Calculated properties

r2SCAN meta-GGA run on Au2ZnGeS4 [I-42m] finished: unit cell volume = 338.4 Å³, number of atoms in the cell = 16
r2SCAN meta-GGA run on BaSrZn10 [Pmmm] finished: unit cell volume = 227.3 Å³, number of atoms in the cell = 12, volume per atom = 18.94 Å³
DFT (PBEsol) run on Na4Be4As3P [Imm2] finished: unit cell volume (24 atoms) = 434.0 Å³
mBEEF run on K3Sr3P2Sb [P-62m] finished: unit cell volume = 300.8 Å³, number of formula units Z = 1
rev-vdW-DF2 run on RbC8I [Pm] finished: unit cell volume (10 atoms) = 164.5 Å³
r2SCAN meta-GGA run on BiSbSe3 [R3m] finished: unit cell volume (hexagonal axes) = 407.2 Å³, number of formula units Z = 3
DFT (PBEsol) run on NiAs-type MoN finished: unit cell volume = 39.11 Å³, number of formula units Z = 2
r2SCAN meta-GGA run on Ba2Au17 [R-3m] finished: unit cell volume (hexagonal axes, 57 atoms) = 1163 Å³